First-principles data

Ru₆FeSb (#123) / PBEsol / cell volume V 109.7 Å³ / number of atoms in the cell 8
BiTl₂Na (#225) / PBE / unit-cell volume (Z = 4) 494.7 Å³ / volume per atom 30.92 Å³
C₁₈H₁₀Cl₂O₂S₂ (#2) / r²SCAN+D3(BJ) / unit cell volume 373.2 Å³ / number of formula units Z 1
In3AlSb4 (P-43m) / r²SCAN+rVV10 / conventional cell volume 265.5 Å³ / number of formula units Z 1 / volume per atom 33.19 Å³
ordered W₀.₇₅Mo₀.₂₅C (#25) / BEEF-vdW / conventional cell volume 84.21 Å³ / number of atoms in the cell 8
GaIn₅P₅As (#156) / PET-OMat-S (machine-learned potential) / unit cell volume 312.3 Å³ / number of atoms in the cell 12 / volume per atom 26.02 Å³
RaAg2Hg2S4 (I4/mcm) / r²SCAN+rVV10 / conventional cell volume 1038 Å³ / number of atoms in the cell 36
BO (#166) / rev-vdW-DF2 / unit cell volume (hexagonal axes) 459.0 Å³ / number of atoms in the cell 36 / volume per atom 12.75 Å³
Mo₃SnSe₃ (#176) / r2SCAN / unit cell volume 291.5 Å³ / number of atoms in the cell 14
BaO2 (Cmcm) / SevenNet-l3i5 (machine-learned potential) / cell volume V 261.0 Å³ / number of formula units Z 4
TiZrHf₂Si₂ (#42) / TM / unit-cell volume 426.5 Å³ / number of formula units Z 4
AlRuLi₂ (#216) / PBEsol / conventional cell volume (16 atoms) 208.9 Å³
TaCrC₂ (#174) / revPBE / unit cell volume 129.2 Å³ / number of atoms in the cell 12
Zr4B2SbS (P-6m2) / PBEsol / unit cell volume 137.8 Å³ / number of formula units Z 1
Mo2CuAl5 (P4/mmm) / r2SCAN / cell volume V (8 atoms) 115.9 Å³ / volume per atom 14.49 Å³
CuSi₂P₃ (#36) / HSE06+D3 / volume of the unit cell 415.7 Å³ / number of atoms in the cell 24
TaWB (Cmcm) / r2SCAN / unit cell volume 153.7 Å³ / number of atoms in the cell 12
ordered Cs₀.₂₅Rb₀.₇₅F (#221) / PBE / unit cell volume (8 atoms) 204.3 Å³
NaB (#194) / PBEsol / cell volume 59.89 Å³ / number of formula units Z 2 / volume per atom 14.97 Å³
AuFe₄Tb (#216) / PET-OMat-S (machine-learned potential) / unit cell volume 361.9 Å³ / number of formula units Z 4
LaRuGeN (P4/nmm) / PBEsol / unit cell volume 136.1 Å³ / number of formula units Z 2
TiCu₃LiSe₄ (#215) / rev-vdW-DF2 / unit cell volume 188.3 Å³ / number of formula units Z 1 / volume per atom 20.93 Å³
Cu₇Rh (#225) / r2SCAN / unit cell volume 378.2 Å³ / number of formula units Z 4
orthorhombic PdS2 (Pbca) / r2SCAN / unit cell volume (12 atoms) 240.7 Å³
CdCa₄S₅ (#166) / r2SCAN / cell volume (hexagonal axes) 675.3 Å³ / number of formula units Z 3 / volume per atom 22.51 Å³
Mg₂₆O₂₅ (#123) / r2SCAN / unit cell volume (Z = 1) 485.5 Å³
CoCrAs (#62) / r2SCAN / unit cell volume 159.7 Å³ / number of formula units Z 4
GaMn₃Zr₂ (#166) / r2SCAN / volume of the conventional unit cell (hexagonal axes) 302.8 Å³ / number of formula units Z 3
Y₃GeC (#221) / WC / conventional cell volume 108.0 Å³ / number of atoms in the cell 5 / volume per atom 21.61 Å³
W₂LuTbC₃ (#8) / r2SCAN / cell volume V 202.2 Å³ / number of formula units Z 2 / volume per atom 14.44 Å³
ordered MoS₁.₅Se₀.₅ (#156) / PET-OMAD-S+D3(BJ) (machine-learned potential) / volume of the unit cell (6 atoms) 101.1 Å³
GaSrB₂O₆ (#148) / r²SCAN+D4 / unit cell volume (hexagonal axes) 337.5 Å³ / number of formula units Z 3